Simulation summary

ScZrF7 [P21212] by DFT-r2SCAN → unit-cell volume 238.5 Å³, number of atoms in the cell 18
Cu1 Ta1 [P6̄m2, No. 187] by DFT-PBE → unit-cell volume 31.08 Å³, number of atoms in the cell 2